DFT results

GaIn3As2PSb (space group Pm) by PBEsol => modulus of rigidity (Hill average) 26.65 GPa, isotropic Young's modulus in the Voigt–Reuss–Hill (VRH) scheme 68.82 GPa, highest Γ-point phonon frequency of the simulation cell 297.0 1/cm, Voigt-Reuss-Hill Poisson ratio ν_VRH 0.291, Vickers hardness predicted by an empirical model 4.025 GPa, polycrystalline P-wave velocity 4.096 km s⁻¹
NaSnP (space group P63mc) by the RPA on parting layers (on PBEsol's orbitals, with r²SCAN+rVV10's spacing and relaxation) => RPA exfoliation energy 64.8 meV/Å^2